When the (001) surface of GeSi₃ (space group P-4m2, no. 115) (top layer Ge, then Si, from the bulk band edges) is calculated with HSE06, the E_vac − E_VBM is 5.09 eV.
When Mn2NiAl (space group I-4m2) is calculated with r2SCAN, the magnitude of the Al quadrupole coupling constant is 0.220 MHz and the highest-frequency Al NQR line is 0.066 MHz.
When SrPbCu₄O₄ (space group I-4m2, no. 119) is calculated with HSE06, the crystal density is 6.801 g/cc, the mean nearest-neighbour (NN) spacing is 1.964 Å, the lattice parameter a is 5.518 Å, the c is 9.832 Å, the avg. distance from Sr to its 6 NNs is 2.652 Å and the avg. distance from Pb to its 6 NNs is 2.676 Å.
We ran r²SCAN+rVV10 with HSE06 band edges on the Ba₂TiO₄ (010) [P2₁/c]/BaTe₂ (101) [I4/mcm] interface and found that its valence band step from BaTe₂ to Ba₂TiO₄ is -2.33 eV and its conduction band step from BaTe₂ to Ba₂TiO₄ is 2.35 eV.